According to r2SCAN, triclinic Al$_3$Ag$_2$ in P$\bar{1}$, no. 2 has an average Bader volume per Ag atom of 20.1 Å3 and an average Bader volume per Al atom of 14.0 Å3.
According to r2SCAN, Ag 3d core electrons in chalcopyrite silver selenogallate (reference: silver, in space group 225) has a binding energy relative to the valence band maximum of 367.46 eV, a XPS binding energy shift of -0.84 eV, an initial-state contribution to the binding energy shift of -1.74 eV and a screening contribution to the core-level shift of 0.90 eV.
At the v2-sregTM level, Hf2Si in P-62m shows an electronic DOS in a window of about ±0.2 eV centered on the Fermi energy of 0.410 states/eV per atom.
At the HSE06 + SOC level, electrons in BaCuSeF in P4/nmm shows an absolute Seebeck coefficient S(T = 600 K) at doping level N = 1e+18 cm⁻³ of -500 uV/K, an absolute Seebeck coefficient S(T = 600 K) at doping level N = 1e+19 cm⁻³ of -304 uV/K and an absolute Seebeck coefficient S(T = 600 K) at doping level N = 1e+20 cm⁻³ of -134 uV/K.
At the r2SCAN level, tetragonal Sn$_2$In$_8$Mg in P4/mmm, no. 123 shows an average Bader volume per Mg atom of 7.9 Å3, an average Bader volume per In atom of 29.0 Å3 and an average Bader volume per Sn atom of 28.8 Å3.
At the r2SCAN level, tetragonal PtPdBaAs$_2$ in I4/mmm, no. 139 shows a stiffness coefficient c$_{11}$ of 141 GPa, a stiffness coefficient c$_{12}$ of 71.9 GPa, a stiffness coefficient c$_{13}$ of 66.6 GPa, a stiffness coefficient c$_{33}$ of 156 GPa, a stiffness coefficient c$_{44}$ of 44.3 GPa and a stiffness coefficient c$_{66}$ of 39.4 GPa.
At the PBEsol level, a (110)-oriented surface of tetragonal AgCs$_5$Br$_4$ in I4/mmm, no. 139 (thickness t = 10.8 Å) shows a surface electron affinity (EA) of 1.74 eV.
According to r2SCAN+rVV10, Ba6P2I3Br in C2/m has a DOS at E$_F$ with SOC of 0.41 per eV per atom.
At the r2SCAN+U shifted to the HSE06 gap level, monoclinic UCoSr$_2$O$_6$ in P2$_1$/c, no. 14 shows a principal refractive index at 589 nm (axis inclined 5° to c) of 2.13, a b-axis refractive index at 589 nm of 2.13 and a principal refractive index at 589 nm (axis close to the bc-plane normal) of 2.14.
According to r2SCAN+rVV10, monoclinic Cs$_3$SbAt in C2/m, no. 12 has an average Bader volume per Cs atom of 40.9 Å3, an average Bader volume per Sb atom of 56.6 Å3 and an average Bader volume per At atom of 68.4 Å3.
According to r2SCAN, triclinic Ti$_2$Hf$_2$Te$_3$Se$_3$ in P$\bar{1}$, no. 2 (2/2 superlattice) has a net magnetization of 0.15 μB per atom.
At the r2SCAN level, orthorhombic PtNbB in Cmcm, no. 63 shows a DOS at E$_F$ of 0.37 per eV per atom.